Ag₂MnSnS₄ (I-4, tetragonal) by r2SCAN, with HSE06's ε∞ → highest vibration at Γ, with the longitudinal shift 367 cm⁻¹